First-principles data

AgCu2TaSe4 (space group No. 111), point defect Sr_Ag, growth conditions most conducive to defect formation | r²SCAN+rVV10 with HSE06 band edges | defect formation energy with EF halfway between the VBM and CBM 2.19 eV
Mg2TeSe (space group P3m1), interstitial H, in the growth that favours it most | r²SCAN+rVV10 with HSE06 band edges | defect formation energy with EF halfway between the VBM and CBM 2.03 eV
Rh2O3(II), point defect N_O, position 8d, fractional coordinates 0.15, 0.11, 0.39, growth limit with the lowest E_form for this defect | r²SCAN with HSE06 band edges | defect formation energy with EF halfway between the VBM and CBM 1.78 eV
CaMg3GeN4 (space group No. 8), point defect Sb_Ge, in equilibrium with the host's decomposition products | r²SCAN with HSE06 band edges | defect formation energy with EF halfway between the VBM and CBM 2.15 eV
cuspidine-type Pr4Ga2O9, point defect Mg_Pr, crystallographic site 4e at (0.17, 0.62, 0.57), synthesis conditions most favoring the defect | r²SCAN with HSE06 band edges | defect formation energy with EF halfway between the VBM and CBM 1.39 eV
CdZn3Se4 (space group No. 38), point defect Cr_Zn, crystallographic site 4e at (0.5, 0.25, 0.25), synthesis conditions most favoring the defect | r²SCAN+rVV10 with HSE06 band edges | defect formation energy with EF halfway between the VBM and CBM 0.80 eV
KLaTe2 (space group No. 166), point defect V_K, growth conditions most conducive to defect formation | r²SCAN+rVV10 with HSE06 band edges (remark: further charges may be stable) | defect formation energy with EF halfway between the VBM and CBM 0.73 eV